formula, symmetry, system, theory, remark, result, experimental value
Ag2MgSnTe4, No. 82, electrons in the conduction band, HSE06 + SOC, -, Seebeck coefficient at 900 K (doping 1e+18 per cm³) -529 μV/K; Seebeck coefficient at 900 K (doping 1e+19 per cm³) -358 μV/K; Seebeck coefficient at 900 K (doping 1e+20 per cm³) -189 μV/K; Seebeck coefficient at 900 K (doping 1e+21 per cm³) -71 μV/K, -
BaSrNp2O6, Cmmm, -, r²SCAN+U, -, "sizes of spin moments (with spin-orbit coupling, Np) 2.45 μB", -
Li6Zn3(BO3)4, No. 2, -, DFT-r2SCAN, -, mean electron mass 0.58 electron masses, -
GdC2, I4/mmm, -, DFT-r2SCAN, -, log moment slope with log volume 0.03; hydrostatic bulk modulus 108 GPa, -
ScTi2N, Cmmm, -, DFT-PBEsol, -, energy of formation -1.03 eV per atom, -
Cu6ZrWS8, No. 216, -, DFT-r2SCAN, signs depend on the cell's orientation, ions' part of the Pockels coefficient (r41) 0.41 pm/V, -
Re2SiO6, No. 162, -, DFT-PBEsol, -, volume 9.2 Å³ per atom, -
bromoform (CHBr3), No. 173, under 3 GPa pressure, DFT (LDA), -, lowest optical phonon at the zone centre (negative if imaginary) 57.44 cm⁻¹, -
In2S2Se, No. 71, -, DFT-HSE06, without LO-TO splitting, top optical phonon 316 cm⁻¹, -
hexagonal close-packed Xe, -, -, r²SCAN+rVV10, -, energy above hull 0.0 meV/atom; cohesive energy 0.17 eV/atom; density 3.81 g/cm³; formation energy with spin-orbit coupling -0.178 eV/atom, "Xe (fcc, Fm-3m): cohesive energy 0.17 eV per atom (extrapolated to 0 K and zero pressure), density 3.78 g/cm³ (4 K)"
InGa3O6, No. 8, "substitutional tin impurity at the indium site, optimal growth conditions for forming the defect", r²SCAN with HSE06 band edges, "The perfect crystal gains by a distortion that a defect or a carrier set off in another calculation, so it is probably unstable at 0 K, and these numbers are for the undistorted form", formation energy with Fermi level in mid gap -1.57 eV, -
Sr4Ag3Ge, No. 25, -, DFT-r2SCAN, -, elastic constant (C44) 17.8 GPa; elastic constant (C55) 15.8 GPa; elastic constant (C66) 19.9 GPa, -